TiSF (Pmmn) by r2SCAN+rVV10 → volume of the conventional unit cell (6 atoms) 97.50 Å³
SrHSeBr (P63mc) by r²SCAN → unit cell volume (8 atoms) 224.9 Å³